Computed values

formula & symmetry & method & lowest Γ-point optical phonon frequency from a machine-learned potential (negative if imaginary) [cm⁻¹] & ML-potential frequency of the top Gamma-point phonon excluding the LO shift [cm⁻¹] & MLIP-predicted frequency of the softest cell-doubling mode (negative for an unstable mode) [cm⁻¹] & frequency of the most unstable phonon mode with a machine-learned interatomic potential (negative, or 0 if all modes are stable) [cm⁻¹] & phonon ω_max (MLIP) [cm⁻¹] & average phonon frequency from a machine-learning interatomic potential [cm⁻¹] \\
\hline
spinel CdGa₂O₄ & - & a learned potential, harmonic, on a structure that the potential relaxed and DFT didn't & 138 & 745 & 71 & 0 & 745 & 362 \\
Zr5Al3 & P-3m1 & a learned potential, harmonic, on a structure that the potential relaxed and DFT didn't & 71 & 309 & 52 & 0 & 311 & 189 \\